[r²SCAN] tetragonal Sr₂AuSn [P4/mmm, tetragonal], 119Sn nuclear gamma resonance (NGR) spectrum: isomer shift (IS) at the Sn site relative to CaSnO₃ or SnO₂ = 2.16 mm/s, quadrupolar splitting for Sn = -1.58 mm/s, principal EFG component Vzz at the Sn site = 19.1 ×10²¹ V/m², asymmetry parameter η of the Sn EFG tensor = 0.00
[r²SCAN+rVV10] monoclinic Cs₂ThSnTe₄ [P2/m, monoclinic], 119Sn nuclear gamma resonance (NGR) spectrum: isomer shift (IS) at the Sn site relative to CaSnO₃ or SnO₂ = 3.73 mm/s, quadrupolar splitting for Sn = -0.29 mm/s, principal EFG component Vzz at the Sn site = 3.54 ×10²¹ V/m², asymmetry parameter η of the Sn EFG tensor = 0.03